Simulation summary

Calculations on CuAl2-type NiTa2 with fully quasi-harmonic phonons in HSE06 (with r2SCAN's k-mesh correction) yield an average linear thermal expansion coefficient at room temperature (HSE06, full QHA) of 6.5 ×10⁻⁶ K⁻¹.